r2SCAN run on Ca2Pt4AgSb3 (P-4m2, No. 115) finished: EFG tensor eigenvalue V_zz for Ca = 0.36 ×10²¹ V/m², asymmetry parameter of the electric field gradient at Ca = 0.27, abs(C_Q) for Ca = 0.352 MHz, position of the highest-frequency peak in the calcium NQR spectrum = 0.075 MHz, EFG tensor eigenvalue V_zz for Ag = 3.55 ×10²¹ V/m², asymmetry parameter of the electric field gradient at Ag = 0.00
r2SCAN run on Ca2Zn2Ga3 (C2/m, No. 12) finished: EFG tensor eigenvalue V_zz for Ca = 0.37 ×10²¹ V/m², asymmetry parameter of the electric field gradient at Ca = 0.26, abs(C_Q) for Ca = 0.366 MHz, position of the highest-frequency peak in the calcium NQR spectrum = 0.078 MHz, EFG tensor eigenvalue V_zz for Zn = 3.02 ×10²¹ V/m², asymmetry parameter of the electric field gradient at Zn = 0.94
r2SCAN run on BaRhIrCu (R3m, No. 160) finished: EFG tensor eigenvalue V_zz for Ba = -17.8 ×10²¹ V/m², asymmetry parameter of the electric field gradient at Ba = 0.00, abs(C_Q) for Ba = 101 MHz, position of the highest-frequency peak in the barium NQR spectrum = 50.7 MHz, asymmetry parameter of the electric field gradient at Rh = 0.00
r2SCAN+rVV10 run on CaCdSnCl6 (P-31c) finished: EFG tensor eigenvalue V_zz for Sn = 0.49 ×10²¹ V/m², asymmetry parameter of the electric field gradient at Sn = 0.00, EFG tensor eigenvalue V_zz for Cl = 8.34 ×10²¹ V/m², asymmetry parameter of the electric field gradient at Cl = 0.87, abs(C_Q) for Cl = 16.5 MHz, position of the highest-frequency peak in the chlorine NQR spectrum = 9.21 MHz
r2SCAN run on Sr2Au6ZnGe (C2/m, No. 12) finished: EFG tensor eigenvalue V_zz for Sr = 1.03 ×10²¹ V/m², asymmetry parameter of the electric field gradient at Sr = 0.30, abs(C_Q) for Sr = 7.62 MHz, position of the highest-frequency peak in the strontium NQR spectrum = 1.26 MHz, EFG tensor eigenvalue V_zz for Zn = -5.86 ×10²¹ V/m², asymmetry parameter of the electric field gradient at Zn = 0.21
r2SCAN run on Co2PdPt8 (C2/m) finished: EFG tensor eigenvalue V_zz for Co = -4.00 ×10²¹ V/m², asymmetry parameter of the electric field gradient at Co = 0.06, abs(C_Q) for Co = 40.7 MHz, position of the highest-frequency peak in the cobalt NQR spectrum = 8.71 MHz, EFG tensor eigenvalue V_zz for Pd = 1.30 ×10²¹ V/m²
r2SCAN+rVV10 run on BaLaAgSe3 (Pnma, No. 62) finished: EFG tensor eigenvalue V_zz for La = 3.47 ×10²¹ V/m², asymmetry parameter of the electric field gradient at La = 0.10, abs(C_Q) for La = 17.3 MHz, position of the highest-frequency peak in the lanthanum NQR spectrum = 3.70 MHz
r2SCAN run on RbNaScF5 (C2/c) finished: EFG tensor eigenvalue V_zz for Rb = 5.39 ×10²¹ V/m², asymmetry parameter of the electric field gradient at Rb = 0.81, abs(C_Q) for Rb = 17.4 MHz, position of the highest-frequency peak in the rubidium NQR spectrum = 9.60 MHz, EFG tensor eigenvalue V_zz for Na = 1.06 ×10²¹ V/m², asymmetry parameter of the electric field gradient at Na = 0.10
r2SCAN run on Ce2AcCuN4 (Cmcm) finished: EFG tensor eigenvalue V_zz for Ac = -15.7 ×10²¹ V/m², asymmetry parameter of the electric field gradient at Ac = 0.58
r2SCAN run on Ni6GaAs (P4/mmm) finished: EFG tensor eigenvalue V_zz for Ga = -0.02 ×10²¹ V/m², EFG tensor eigenvalue V_zz for As = 0.82 ×10²¹ V/m², asymmetry parameter of the electric field gradient at As = 0.00, abs(C_Q) for As = 6.13 MHz, position of the highest-frequency peak in the arsenic NQR spectrum = 3.07 MHz
r2SCAN+U run on Na2Mn(SO4)2·2H2O (P21/c, No. 14) finished: EFG tensor eigenvalue V_zz for Na = -1.14 ×10²¹ V/m², asymmetry parameter of the electric field gradient at Na = 0.31, abs(C_Q) for Na = 2.86 MHz, position of the highest-frequency peak in the sodium NQR spectrum = 1.45 MHz, EFG tensor eigenvalue V_zz for Mn = -3.25 ×10²¹ V/m², asymmetry parameter of the electric field gradient at Mn = 0.81
r2SCAN run on CaMgCu2Ge2 (P-3m1, No. 164) finished: EFG tensor eigenvalue V_zz for Ca = -0.18 ×10²¹ V/m², asymmetry parameter of the electric field gradient at Ca = 0.00, abs(C_Q) for Ca = 0.173 MHz, position of the highest-frequency peak in the calcium NQR spectrum = 0.037 MHz, EFG tensor eigenvalue V_zz for Mg = 0.47 ×10²¹ V/m², asymmetry parameter of the electric field gradient at Mg = 0.00
r2SCAN+rVV10 run on Sn3PSe2 (I4/mmm, No. 139) finished: EFG tensor eigenvalue V_zz for P = -1.57 ×10²¹ V/m², asymmetry parameter of the electric field gradient at P = 0.00, EFG tensor eigenvalue V_zz for Se = -4.33 ×10²¹ V/m², asymmetry parameter of the electric field gradient at Se = 0.00
r2SCAN run on Ca3WN3 (Cmcm, No. 63) finished: EFG tensor eigenvalue V_zz for W = 62.4 ×10²¹ V/m², asymmetry parameter of the electric field gradient at W = 0.66
r2SCAN run on Ca4Ni2Ga3 (C2/m, No. 12) finished: EFG tensor eigenvalue V_zz for Ni = -1.72 ×10²¹ V/m², asymmetry parameter of the electric field gradient at Ni = 0.97, abs(C_Q) for Ni = 6.72 MHz, position of the highest-frequency peak in the nickel NQR spectrum = 3.85 MHz
r2SCAN run on V2W2Al (C2/m, No. 12) finished: EFG tensor eigenvalue V_zz for Al = 1.69 ×10²¹ V/m², asymmetry parameter of the electric field gradient at Al = 0.38, abs(C_Q) for Al = 6.00 MHz, position of the highest-frequency peak in the aluminum NQR spectrum = 1.75 MHz
r2SCAN run on BaRh2Ge2 (P21/c) finished: EFG tensor eigenvalue V_zz for Ba = 7.69 ×10²¹ V/m², asymmetry parameter of the electric field gradient at Ba = 0.97, abs(C_Q) for Ba = 43.9 MHz, position of the highest-frequency peak in the barium NQR spectrum = 25.2 MHz
r2SCAN run on Ti3VN4 (Cmmm, No. 65) finished: EFG tensor eigenvalue V_zz for V = 0.23 ×10²¹ V/m², asymmetry parameter of the electric field gradient at V = 0.79, abs(C_Q) for V = 0.291 MHz, position of the highest-frequency peak in the vanadium NQR spectrum = 0.058 MHz
r2SCAN run on RaSr5O6 (C2/m, No. 12) finished: EFG tensor eigenvalue V_zz for Ra = 5.57 ×10²¹ V/m², asymmetry parameter of the electric field gradient at Ra = 0.41
r2SCAN run on ErMn6Ge6 (P6/mmm, No. 191) finished: EFG tensor eigenvalue V_zz for Mn = -4.33 ×10²¹ V/m², asymmetry parameter of the electric field gradient at Mn = 0.72, abs(C_Q) for Mn = 34.6 MHz, position of the highest-frequency peak in the manganese NQR spectrum = 9.59 MHz
r2SCAN+rVV10 run on C12H8N2NaO8P (P-1, No. 2) finished: EFG tensor eigenvalue V_zz for Na = 1.34 ×10²¹ V/m², asymmetry parameter of the electric field gradient at Na = 0.99, abs(C_Q) for Na = 3.37 MHz, position of the highest-frequency peak in the sodium NQR spectrum = 1.94 MHz, EFG tensor eigenvalue V_zz for P = -8.78 ×10²¹ V/m², asymmetry parameter of the electric field gradient at P = 0.26
r2SCAN+rVV10 run on Ba6Rh2P (C2/m, No. 12) finished: EFG tensor eigenvalue V_zz for Rh = -6.80 ×10²¹ V/m², asymmetry parameter of the electric field gradient at Rh = 0.63, EFG tensor eigenvalue V_zz for P = -0.60 ×10²¹ V/m², asymmetry parameter of the electric field gradient at P = 0.30
r2SCAN run on RuPd2Pt8 (C2/m, No. 12) finished: EFG tensor eigenvalue V_zz for Ru = -1.18 ×10²¹ V/m², abs(C_Q) for Ru = 13.1 MHz, position of the highest-frequency peak in the ruthenium NQR spectrum = 3.90 MHz, asymmetry parameter of the electric field gradient at Pd = 1
r2SCAN run on NiAlCr4S8 (F-43m, No. 216) finished: EFG tensor eigenvalue V_zz for Ni = -15.7 ×10²¹ V/m², asymmetry parameter of the electric field gradient at Ni = 0.00, abs(C_Q) for Ni = 61.5 MHz, position of the highest-frequency peak in the nickel NQR spectrum = 30.7 MHz, EFG tensor eigenvalue V_zz for Al = 0.40 ×10²¹ V/m², asymmetry parameter of the electric field gradient at Al = 0.00
r2SCAN run on Li2In2SiS6 (Cc, No. 9) finished: EFG tensor eigenvalue V_zz for Si = 0.35 ×10²¹ V/m², asymmetry parameter of the electric field gradient at Si = 0.56
r2SCAN run on Nb4Ga2CN (P-3m1, No. 164) finished: EFG tensor eigenvalue V_zz for Ga = -13.8 ×10²¹ V/m², asymmetry parameter of the electric field gradient at Ga = 0.00, abs(C_Q) for Ga = 56.9 MHz, position of the highest-frequency peak in the gallium NQR spectrum = 28.5 MHz, EFG tensor eigenvalue V_zz for C = 0.28 ×10²¹ V/m², asymmetry parameter of the electric field gradient at C = 0.00
r2SCAN run on YMgGa4 (P-6m2, No. 187) finished: EFG tensor eigenvalue V_zz for Y = -2.32 ×10²¹ V/m², asymmetry parameter of the electric field gradient at Y = 0.00, EFG tensor eigenvalue V_zz for Mg = -0.57 ×10²¹ V/m², asymmetry parameter of the electric field gradient at Mg = 0.00, abs(C_Q) for Mg = 2.73 MHz, position of the highest-frequency peak in the magnesium NQR spectrum = 0.818 MHz
r2SCAN run on Ti4VNi3 (P4/mmm, No. 123) finished: EFG tensor eigenvalue V_zz for V = 4.41 ×10²¹ V/m², asymmetry parameter of the electric field gradient at V = 0.00, abs(C_Q) for V = 5.54 MHz, position of the highest-frequency peak in the vanadium NQR spectrum = 1.19 MHz
r2SCAN run on RbPdTeO6 (P312, No. 149) finished: EFG tensor eigenvalue V_zz for O = -10.7 ×10²¹ V/m², asymmetry parameter of the electric field gradient at O = 0.86, abs(C_Q) for O = 6.61 MHz, position of the highest-frequency peak in the oxygen NQR spectrum = 1.79 MHz
r2SCAN run on TiNb2AuN (P4/mmm) finished: EFG tensor eigenvalue V_zz for Ti = -5.97 ×10²¹ V/m², asymmetry parameter of the electric field gradient at Ti = 0.00, abs(C_Q) for Ti = 35.7 MHz, position of the highest-frequency peak in the titanium NQR spectrum = 7.64 MHz, EFG tensor eigenvalue V_zz for Nb = -13.2 ×10²¹ V/m², asymmetry parameter of the electric field gradient at Nb = 0.58
r2SCAN run on Sc6Pd7Al16 (Fm-3m, No. 225) finished: EFG tensor eigenvalue V_zz for Sc = 2.97 ×10²¹ V/m², asymmetry parameter of the electric field gradient at Sc = 0.00, abs(C_Q) for Sc = 15.8 MHz, position of the highest-frequency peak in the scandium NQR spectrum = 3.38 MHz
r2SCAN run on MgAu6Al5 (Cmmm, No. 65) finished: EFG tensor eigenvalue V_zz for Mg = -0.18 ×10²¹ V/m², asymmetry parameter of the electric field gradient at Mg = 0.44, abs(C_Q) for Mg = 0.887 MHz, position of the highest-frequency peak in the magnesium NQR spectrum = 0.257 MHz